With PBE+U, we obtain for VCoCa₂O₆ (Cm, monoclinic) a total magnetic moment of 0.00 μB/formula unit.